Calculated properties

PBEsol, harmonic gives OsTeSe in P213 (element: Te) a lowest Γ-point optical phonon frequency (PBEsol, negative if imaginary) of 105 cm-1, an ω_max(Γ) (PBEsol, no NAC) of 239 cm-1, a minimum phonon wavenumber over wave vectors that double the unit cell (DFT-PBEsol, negative when imaginary) of 71 cm-1, a PBEsol minimum phonon frequency ω_min (negative if imaginary, otherwise set to 0) of 0 cm-1, a maximum phonon frequency (PBEsol) of 246 cm-1 and an average phonon frequency (PBEsol) of 177 cm-1.
PBEsol, harmonic gives MnCoB3 in Cmcm, No. 63 a lowest Γ-point optical phonon frequency (PBEsol, negative if imaginary) of 151 cm-1, an ω_max(Γ) (PBEsol, no NAC) of 916 cm-1, a minimum phonon wavenumber over wave vectors that double the unit cell (DFT-PBEsol, negative when imaginary) of 88 cm-1, a PBEsol minimum phonon frequency ω_min (negative if imaginary, otherwise set to 0) of 0 cm-1, a maximum phonon frequency (PBEsol) of 943 cm-1 and an average phonon frequency (PBEsol) of 459 cm-1.